DFT results

## Na2PbVBr6 in R3, No. 146
r2SCAN+U+rVV10 results
site moments (V): 2.60 μB

## Al2SnS4 in P4/n, No. 85
r2SCAN+rVV10 results
net magnetic moment: 0.0 μB per atom

## MnSn2Te4 in C2/m, No. 12, at 300 K
r2SCAN+rVV10 results
median free path (heat carriers): 18 nm
median speed (heat carriers): 1.5 km/s
median lifetime (heat carriers): 10 ps

## orthorhombic Sb2Se3 in Pnma, holes
HSE06 with spin–orbit coupling results
Seebeck coefficient at 900 K (doping 1e+18 per cm³): 691 μV/K
Seebeck coefficient at 900 K (doping 1e+19 per cm³): 510 μV/K
Seebeck coefficient at 900 K (doping 1e+20 per cm³): 314 μV/K
Seebeck coefficient at 900 K (doping 1e+21 per cm³): 141 μV/K

## Pt3AgO in P-3, No. 147
r2SCAN results
calculated band gap: 0.0 eV

## Nb3AsP6O24 in R3
HSE06 results
calculated band gap: 3.2 eV

## CaMgCo2F8 in Cmmm, No. 65
GW (G0W0@r2SCAN) results
calculated band gap: 6.6 eV

## In3GaAl2As6 in Cm
vdW-DF-cx results
mean electron effective mass: 0.03 electron masses

## Ca3In2Ge3O12 in Ia-3d, No. 230
r2SCANh, of the electrons alone, at long wavelengths results
birefringence: 0.000
refractive index: 1.833

## LiCrB2O5(OH) in C2, No. 5
r2SCAN+U results
largest atomic moment: 2.33 μB
magnetisation: 0.28 T
lead of parallel spins over the best other order: 6 meV per magnetic atom

## ZrIrSi2 in Cmcm, No. 63
r2SCAN results
plasma frequency: 4.18 eV
rms Fermi velocity: 4.39 ×10⁵ m/s
resistivity times mean free path: 13.5 ×10⁻¹⁶ Ω m²
lowest plasma frequency: 2.93 eV
highest plasma frequency: 5.06 eV
resistivity times mean free path along best axis: 9.97 ×10⁻¹⁶ Ω m²

## layered LiCrO2, at 300 K
r2SCAN+U results
median speed (heat carriers along the worst direction): 2.6 km/s
median lifetime (heat carriers along the worst direction): 3.8 ps

## LiBaB3S6 in Cc
r2SCAN+rVV10 results
shear modulus: 11 GPa
Young's modulus: 28 GPa

## C11H20AuClN4O in P-1, No. 2
r2SCAN+rVV10 results
energy above hull: 187 meV/atom
cohesive energy: 4.34 eV/atom
density: 2.19 g/cm³
formation energy with spin-orbit coupling: -0.168 eV/atom

## Mg6GaBi in Amm2, No. 38
r2SCAN results
states at Fermi level with spin-orbit coupling: 0.35 per eV per atom

## Cu2SiTe2Se in Cmc21
r2SCAN+rVV10 results
density: 5.69 g/cm³
energy above competing phases: 63 meV/atom
cohesive energy: 3.61 eV/atom

## cubic HfIr3(100)/hexagonal BN(0001)
r2SCAN+rVV10 results
shortest distance across: 2.21 Å
interface dipole: 1.23 eV

## MgHgSi2P4 in I-4, No. 82, V_Hg center
HSE06 results
transition level above valence band (+2/0): 0.39 eV
transition level below conduction band (+2/0): 1.81 eV
transition level above valence band (0/-1): 0.58 eV
transition level below conduction band (0/-1): 1.62 eV
transition level above valence band (-1/-2): 0.74 eV
transition level below conduction band (-1/-2): 1.46 eV

## K2Ca6Si4O15 in P2/c, K on Ca's site, site 2e at 0 0.7 0.25, in the growth that favours it most
r2SCAN with HSE06 band edges results
remark: further charges may be stable
formation energy with Fermi level in mid gap: -0.79 eV

## LiBSe2 in I-42d, No. 122
DD-r2SCANH results
calculated band gap: 3.3 eV

## K3PbPu3S8 in R-3m, No. 166
r2SCAN+rVV10 results
mean Bader basin volume (K): 21.7 Å³
mean Bader basin volume (Pb): 24.4 Å³
mean Bader basin volume (Pu): 19.6 Å³
mean Bader basin volume (S): 33.3 Å³

## In4Al4As5Sb3 in Cm, No. 8, S_As center (site 3 of 5), 1 in 10
HSE06 results
calculated widest gap near the Fermi level: 0.521 eV
calculated gap between filled and empty levels: 0.000 eV

## CoSb(PO4)2 in P-1, No. 2, 121Sb Mössbauer spectrum
r2SCAN results
mean isomer shift against InSb: -0.29 mm/s

## Ba2Cu2ZrS5 in C2/m, No. 12
r2SCAN results
mean phonon frequency (Ba): 86 cm-1
mean phonon frequency (Cu): 121 cm-1
mean phonon frequency (Zr): 138 cm-1
mean phonon frequency (S): 234 cm-1

## NiGa2CrO6 in C2/c
r2SCAN+U results
plasma frequency: 0.23 eV
rms Fermi velocity: 1.03 ×10⁵ m/s
lowest plasma frequency: 0.14 eV
highest plasma frequency: 0.34 eV
resistivity times mean free path along best axis: 549 ×10⁻¹⁶ Ω m²
spin polarisation of current: 100 %

## BaSr4Ca in P4/mmm, No. 123
WC results
formation energy: 0.0 eV per atom

## Ta4Ni in I4/m
PBEsol+DMFT results
largest lasting moment of a d shell in the paramagnet: 0.125 μB
largest instantaneous moment of a d shell: 1.073 μB
mass enhancement of the quasiparticles: 1.091

## Ga<sub>2</sub>CuAsS<sub>2</sub> in No. 119, substitutional Nd impurity at the Cu site, in the growth regime where the defect forms most readily
r2SCAN with HSE06 band edges results
remark: further charges may be stable
formation energy with Fermi level in mid gap: 2.39 eV

## C8H10Br2MnN4O2 in C2/c
r2SCAN+rVV10 results
mean electron effective mass: 8.40 electron masses

## CuBe7Zn4 in P-3m1, No. 164
r2SCAN results
volume: 10 Å³ per atom

## YPdPt2Ge2 in P-3m1, No. 164
r2SCAN results
resistivity times mean free path along worst axis: 73.9 ×10⁻¹⁶ Ω m²

## CaNi2(VO)2(PO4)4 in Pmc21, No. 26
HSE06 results
sizes of the largest moments within atomic spheres (Ni): 1.70 μB